{"formula": "Rb8SeSTe2", "sg": "P2/m", "xc": "MACE-MPA-0+D3(BJ) (machine-learned potential)", "volume [Å³ per atom]": 45.2}